{"formula": "CrB-type ScSi", "sg": "Cmcm", "xc": "r²SCAN", "resistivity at 300 K (a) [μΩ cm]": 48, "resistivity at 300 K (b) [μΩ cm]": 30, "resistivity at 300 K (c) [μΩ cm]": 8.8, "experiment": "resistivity = 30 μΩ cm (293 K)"}
{"formula": "Ba5Al5Sn", "sg": "P-6m2", "xc": "r²SCAN", "resistivity at 300 K (a) [μΩ cm]": 72, "resistivity at 300 K (c) [μΩ cm]": 110}
{"formula": "Ta4AlC3", "sg": "P6_3/mmc, #194", "xc": "r²SCAN", "resistivity at 300 K (a) [μΩ cm]": 44, "resistivity at 300 K (c) [μΩ cm]": 68, "experiment": "resistivity = 35.4 μΩ cm (α, 273 K)"}
{"formula": "CaPd5", "sg": "P6/mmm, #191", "xc": "r²SCAN", "resistivity at 300 K (a) [μΩ cm]": 23, "resistivity at 300 K (c) [μΩ cm]": 17}
{"formula": "HoNiSi2", "sg": "Cmcm", "xc": "r²SCAN", "resistivity at 300 K (a) [μΩ cm]": 16, "resistivity at 300 K (b) [μΩ cm]": 30, "resistivity at 300 K (c) [μΩ cm]": 14}
{"formula": "C14 MgZn2", "xc": "r²SCAN", "resistivity at 300 K (a) [μΩ cm]": 12, "resistivity at 300 K (c) [μΩ cm]": 12, "experiment": "resistivity = 26.6 μΩ cm (298 K), resistivity = 18.975 μΩ cm (polycrystal, 313 K, electrical conductivity, deformed sample)"}
{"formula": "MgRh4Zn2Si", "sg": "P4/mmm, #123", "xc": "r²SCAN", "resistivity at 300 K (a) [μΩ cm]": 4.4, "resistivity at 300 K (c) [μΩ cm]": 4.9}
{"formula": "LaCo2GeP", "sg": "I4mm, #107", "xc": "GGA-PBEsol", "resistivity at 300 K (a) [μΩ cm]": 45, "resistivity at 300 K (c) [μΩ cm]": 15}
{"formula": "Ta4C3", "sg": "R3m, #160", "xc": "PBEsol + spin-orbit coupling", "resistivity at 300 K (a) [μΩ cm]": 56, "resistivity at 300 K (c) [μΩ cm]": 77, "experiment": "TaC0.75 (alloy, γ, Fm-3m): resistivity = 110.8 μΩ cm"}
{"formula": "Sc4AsTe3", "sg": "Cmmm, #65", "xc": "PBEsol + spin-orbit coupling", "resistivity at 300 K (a) [μΩ cm]": 53, "resistivity at 300 K (b) [μΩ cm]": 38, "resistivity at 300 K (c) [μΩ cm]": 34}
{"formula": "MgRh6P4", "sg": "P-6m2, #187", "xc": "r²SCAN", "resistivity at 300 K (a) [μΩ cm]": 100, "resistivity at 300 K (c) [μΩ cm]": 100}
{"formula": "Y4ZrN5", "sg": "I4/m, #87", "xc": "r²SCAN", "resistivity at 300 K (a) [μΩ cm]": 24, "resistivity at 300 K (c) [μΩ cm]": 22}
{"formula": "Mn2Ga2Si", "sg": "P-3m1", "xc": "GGA-PBEsol", "resistivity at 300 K (a) [μΩ cm]": 36, "resistivity at 300 K (c) [μΩ cm]": 39}
{"formula": "CaMn2Ge2", "sg": "I4/mmm, #139", "xc": "GGA-PBEsol", "resistivity at 300 K (a) [μΩ cm]": 71, "resistivity at 300 K (c) [μΩ cm]": 100}